Computed values

With DFT (r2SCAN), we obtain for CoPd$_{2}$Sb in I4/mmm a conventional cell volume of 126.2 Å³ and a number of atoms in the cell of 8.

With revPBE0, we obtain for Sn$_{3}$GeTe$_{4}$ in Pm$\bar{3}$m a unit cell volume of 248.3 Å³ and a number of formula units Z of 1.

With DFT (r2SCAN), we obtain for GaBSbAs in Pmm2 a volume of the unit cell of 82.25 Å³ and a number of atoms in the cell of 4.

With MS0, we obtain for K2TiNbO6 in Fm-3m a unit cell volume (Z = 4) of 501.3 Å³.

With DFT (PBEsol), we obtain for Pt$_{2}$MnHf in P4/mmm a conventional cell volume (Z = 1) of 61.06 Å³.

With PET-MAD-S 1.6 (machine-learned potential), we obtain for PbZn3Se2STe in Cm a unit cell volume of 414.3 Å³ and a number of formula units Z of 2.

With DFT (r2SCAN), we obtain for PtLi$_{4}$SiO$_{6}$ in C2 a unit-cell volume of 202.1 Å³ and a number of atoms in the cell of 24.

With PBE+D3(BJ), we obtain for Cd$_{3}$SeTe$_{2}$ in P31m a volume of the conventional unit cell of 393.8 Å³ and a number of atoms in the cell of 12.

Calculations on SrZrN2 in R-3m with hybrid DFT (HSE06) yield a volume of the unit cell (hexagonal axes, 12 atoms) of 173.0 Å³ and a volume per atom of 14.42 Å³.

Calculations on Mg6RuS6O2 in I4/mmm with PET-OMat-S (machine-learned potential) yield a conventional cell volume (Z = 2) of 511.7 Å³ and a volume per atom of 17.06 Å³.

With DFT (r2SCAN), we obtain for BiPd in Cmcm a cell volume V of 171.9 Å³ and a number of formula units Z of 4.

With r²SCAN+rVV10, we obtain for Pd3InAs3 in Cm a cell volume V (Z = 2) of 254.1 Å³ and a volume per atom of 18.15 Å³.

With DFT (r2SCAN), we obtain for ThAlGa$_{3}$BaN$_{6}$ in P1 a cell volume (Z = 1) of 168.2 Å³.

With DFT (PBEsol), we obtain for Ni$_{2}$W$_{3}$Ta in Fmm2 a volume of the unit cell (Z = 4) of 340.3 Å³.

Calculations on AlPt$_{2}$Y in R$\bar{3}$m with DFT (PBEsol) yield a unit cell volume (hexagonal axes, 12 atoms) of 222.9 Å³ and a volume per atom of 18.58 Å³.

With DFT (r2SCAN), we obtain for SrAl2ThO6 in R32 a volume of the unit cell (hexagonal axes) of 321.9 Å³ and a number of formula units Z of 3.

Calculations on FeB-type MnB in Pnma with DFT (PBE) yield a unit cell volume (Z = 4) of 66.64 Å³.

With BEEF-vdW, we obtain for PtLaCd$_{2}$ in Cmcm a unit-cell volume (Z = 4) of 391.1 Å³.

Calculations on Hg3ZnSTeSe2 in Amm2, no. 38 with DFT (r2SCAN) yield a unit-cell volume of 453.8 Å³ and a number of formula units Z of 2.

Calculations on Ca$_{4}$GeBr$_{4}$ in P$\bar{4}$3m with DFT (PBEsol) yield a cell volume (Z = 1) of 311.1 Å³ and a volume per atom of 34.57 Å³.

Calculations on ordered Ba$_{1.75}$Sr$_{0.25}$Sn$_{3}$O$_{8}$ in Cm with r²SCANh yield a cell volume (104 atoms) of 1656 Å³.

With vdW-DF, we obtain for ordered PbZr$_{0.5}$Ti$_{0.5}$O$_{3}$ in Pmm2 a conventional cell volume (10 atoms) of 148.0 Å³.

With DFT (r2SCAN), we obtain for ScCuS$_{2}$ in I$\bar{4}$2d a cell volume (16 atoms) of 334.5 Å³ and a volume per atom of 20.91 Å³.

With r²SCAN+rVV10, we obtain for BaAs$_{2}$P in C2 a cell volume of 422.1 Å³ and a number of formula units Z of 4.